{"compound": "Ti4CP2N", "space_group": "P-3m1", "method": "PET-OMAD-S (machine-learned potential)", "conventional cell volume (8 atoms) [Å³]": 96.04}
{"compound": "tetragonal Ag1 Al3 Cu1", "space_group": "I4mm, No. 107", "method": "HSE06", "conventional cell volume (10 atoms) [Å³]": 154.8}
{"compound": "orthorhombic As2 Ga3 N1", "space_group": "Imm2, No. 44", "method": "MACE-MPA-0 (machine-learned potential)", "conventional cell volume [Å³]": 231.0, "number of atoms in the cell": 12}
{"compound": "Sn7Ge6Si", "space_group": "R3m", "method": "PET-MAD-S 1.6 (machine-learned potential)", "conventional cell volume (hexagonal axes, Z = 3) [Å³]": 1211, "volume per atom [Å³]": 28.84}
{"compound": "antiperovskite La3InN", "space_group": "Pm-3m, No. 221", "method": "r2SCAN", "conventional cell volume [Å³]": 136.2, "number of formula units Z": 1, "volume per atom [Å³]": 27.23}
{"compound": "monoclinic Mn1 Na2 O4 Sn1", "space_group": "P2/c, No. 13", "method": "r2SCAN+U", "conventional cell volume [Å³]": 189.8, "number of formula units Z": 2}
{"compound": "orthorhombic Al1 Pt1 Sc1", "space_group": "Pnma, No. 62", "method": "HSEsol", "conventional cell volume (12 atoms) [Å³]": 204.8}
{"compound": "Ir5Ni", "space_group": "P4/mmm", "method": "SevenNet-0 (machine-learned potential)", "conventional cell volume (Z = 1) [Å³]": 83.67, "volume per atom [Å³]": 13.95}
{"compound": "tetragonal Cu3 Ge1 Y1", "space_group": "P4mm, No. 99", "method": "AM05", "conventional cell volume (5 atoms) [Å³]": 79.73, "volume per atom [Å³]": 15.95}
{"compound": "tetragonal Ce1 Ge1 N1 Rh1", "space_group": "P4/nmm, No. 129", "method": "r2SCAN", "conventional cell volume (Z = 2) [Å³]": 137.9}
{"compound": "monoclinic Ni1 P2 Se7", "space_group": "C2/m, No. 12", "method": "r2SCAN+rVV10", "conventional cell volume (20 atoms) [Å³]": 513.0}
{"compound": "orthorhombic Ca7 Ge6", "space_group": "Pnma, No. 62", "method": "r2SCAN", "conventional cell volume (52 atoms) [Å³]": 1332}
{"compound": "PdAuAgIn", "space_group": "Pmmm", "method": "r2SCAN", "conventional cell volume [Å³]": 69.75, "number of atoms in the cell": 4, "volume per atom [Å³]": 17.44}
{"compound": "triclinic Al4 Cu4 S8 Se10 Si7", "space_group": "P1, No. 1", "method": "r2SCAN", "conventional cell volume [Å³]": 744.5, "number of atoms in the cell": 33}
{"compound": "monoclinic Li3 Pa1 Pu2 Se6", "space_group": "C2/m, No. 12", "method": "r2SCAN", "conventional cell volume (Z = 2) [Å³]": 589.4}
{"compound": "tetragonal Co8 Pt1", "space_group": "I4/mmm, No. 139", "method": "PBEsol", "conventional cell volume (Z = 2) [Å³]": 197.5, "volume per atom [Å³]": 10.97}
{"compound": "InGa2Al3P6", "space_group": "Cm", "method": "GFN1-xTB (tight binding)", "conventional cell volume [Å³]": 538.7, "number of formula units Z": 2}
{"compound": "tetragonal Ba2 Cr1 O6 Ru1", "space_group": "I4/mmm, No. 139", "method": "PBE+U", "conventional cell volume (20 atoms) [Å³]": 261.0, "volume per atom [Å³]": 13.05}
{"compound": "tetragonal Li2 Nb1 O4 Tl1", "space_group": "I-42m, No. 121", "method": "MS-PBEl", "conventional cell volume (Z = 2) [Å³]": 233.7}
{"compound": "orthorhombic Cu2 In1 Lu1 O4", "space_group": "Pnnm, No. 58", "method": "r2SCAN", "conventional cell volume [Å³]": 225.9, "number of formula units Z": 2}
{"compound": "monoclinic Ag2 Ba2 Cu1 F14 Zn1", "space_group": "C2/c, No. 15", "method": "r2SCAN", "conventional cell volume (80 atoms) [Å³]": 1087}
{"compound": "Mg3ZnO4", "space_group": "I4/mmm", "method": "PET-OMAD-S+D3(BJ) (machine-learned potential)", "conventional cell volume (16 atoms) [Å³]": 147.8, "volume per atom [Å³]": 9.240}
{"compound": "monoclinic Cl4 Cu1 In1", "space_group": "P2/m, No. 10", "method": "PET-OMAD-S+D3(BJ) (machine-learned potential)", "conventional cell volume [Å³]": 126.5, "number of formula units Z": 1}
{"compound": "trigonal Ca1 Ga1 H1 Si1", "space_group": "P3m1, No. 156", "method": "PET-OMAD-S (machine-learned potential)", "conventional cell volume [Å³]": 65.80, "number of formula units Z": 1}